DFT results

- orthorhombic Pt3AuO6 (Cmmm, orthorhombic): r2SCAN net moment 0.08 μB per atom
- tetragonal Sc4GeCAs (I4mm, tetragonal): r2SCAN elastic constant (C11) 220 GPa, elastic constant (C12) 25.9 GPa, elastic constant (C13) 42.2 GPa, elastic constant (C33) 219 GPa, elastic constant (C44) 45.0 GPa, elastic constant (C66) 58.1 GPa
- Co3Pt (Pm-3m), double counting: fixed, bands: r2scan, kelvin: 600: r²SCAN+DMFT at 600 K with a fixed double counting, paramagnetic paramagnet's gap by DMFT 0.0 eV, paramagnet's largest lasting local moment along one axis by DMFT 0.80 μB
- monoclinic Te2Se2O3 (C2, monoclinic): r²SCAN+rVV10 net moment 0.00 μB per atom
- Sr2Pd4Zn3Ge (P-4m2): r2SCAN interband ε2 (0.5 eV) 68, interband ε2 (0.75 eV) 53, interband ε2 (1 eV) 40, interband ε2 (1.25 eV) 27, interband ε2 (1.5 eV) 20, interband ε2 (2 eV) 12
- hexagonal YCoP (P63/mmc, hexagonal): r2SCAN mean Bader basin volume (Y) 14.5 Å³, mean Bader basin volume (Co) 15.6 Å³, mean Bader basin volume (P) 20.4 Å³
- BaBi3Sb (P-1): r²SCAN+rVV10 energy of formation -0.42 eV per atom
- NdHg(100)/monoclinic Ga2O3(100) interface: r²SCAN+rVV10 with HSE06 band edges (remark: this method failed a lab check: a barrier's change between two metals on one substrate; 4f levels left out) electron barrier -0.10 eV, hole barrier 4.27 eV
- α-PtO2 (P-3m1, trigonal), temp. 600 K: r²SCAN+rVV10 frequency below which heat is carried in 100 nm grains (50%) 146 cm-1, frequency below which heat is carried in 100 nm grains (90%) 241 cm-1
- NbN(100)/1L BiOCl: r²SCAN+rVV10 spacing 2.779 Å, work function of the contact 3.140 eV, change of vacuum level on adding the sheet 0.954 eV
- orthorhombic Y4PdGa3 (Pmm2, orthorhombic): r2SCAN electrons per atom (filled shells, Y 4d) 1.9, band centre from the Fermi level (filled shells, Y 4d) -1.67 eV, electrons per atom (filled shells, Pd 4d) 9.2, band centre from the Fermi level (filled shells, Pd 4d) -3.38 eV, electrons per atom (filled shells, Ga 4s) 1.1, band centre from the Fermi level (filled shells, Ga 4s) -6.23 eV
- orthorhombic RaPb2S3 (Immm, orthorhombic): r²SCAN+rVV10 mean Bader charge (Ra) 1.49 e, mean Bader charge (Pb) 1.04 e, mean Bader charge (S) -1.19 e
- KLiNbBr6 (C2/c): r²SCAN+rVV10 volume 31.3 Å³ per atom
- orthorhombic ScGeSi (Cmcm, orthorhombic): r²SCAN+rVV10 shear modulus 70 GPa, Young's modulus 168 GPa
- hexagonal NaTaO2 (P63/mmc, hexagonal): vdW-DF-C09 energy of formation -2.57 eV per atom
- Cu7Ge2 (P-62m), (30-32) surface: PBEsol work function 4.57 eV
- monoclinic ordered Hf0.4Zr0.6Se2 (C2/m, monoclinic), 2D slab, 2 layers thick: r²SCAN+D3(BJ)-ATM cleavage energy 0.31 J/m²
- cubic Cu7Si (Fm-3m, cubic): r2SCAN vibrational free energy (50 K) 33 meV/atom, vibrational free energy (100 K) 30 meV/atom, vibrational free energy (200 K) 13 meV/atom, vibrational free energy (298 K) -14 meV/atom, vibrational free energy (600 K) -142 meV/atom, vibrational free energy (1000 K) -369 meV/atom
- tetragonal Sr2Pd3AgAs4 (P-4m2, tetragonal): r2SCAN states at the Fermi level 0.30 per eV per atom
- non-crystalline SiO2–La2O3–ZrO2 (46.2 mol% SiO2, 18.3 mol% La2O3, 35.5 mol% ZrO2): r²SCAN+rVV10 (remark: a learned potential made the glass) Cahill-Pohl minimum thermal conductivity at 300 K 0.89 W/(m K), Cahill-Pohl minimum thermal conductivity at high temperature 0.99 W/(m K), longitudinal speed of sound 5.03 km/s, transverse speed of sound 2.64 km/s
- cubic CsCdCl3 (Pm-3m, cubic): BLYP lowest optical phonon at the zone centre (negative if imaginary) 47.28 cm⁻¹
- monoclinic BaPt2SnSb (P21/m, monoclinic): r2SCAN plasma frequency 3.77 eV, rms Fermi velocity 5.57 ×10⁵ m/s, resistivity times mean free path 21.7 ×10⁻¹⁶ Ω m², lowest plasma frequency 2.12 eV, highest plasma frequency 4.64 eV, resistivity times mean free path along best axis 14.6 ×10⁻¹⁶ Ω m²
- cubic TaMnIrAl (F-43m, cubic): r2SCAN shear modulus 143 GPa, Young's modulus 360 GPa, Poisson ratio 0.26, density 13.5 g/cm³, hydrostatic bulk modulus 253 GPa, universal anisotropy index 0.01
- triclinic CuICl (P-1, triclinic): r²SCAN+rVV10 shifted to the HSE06 gap refractive index at long wavelengths 2.55, electronic permittivity 6.50, refractive index at 589 nm 4.94, birefringence at long wavelengths 1.076, birefringence at 589 nm 4.846, onset of direct absorption at 1 per μm 1.81 eV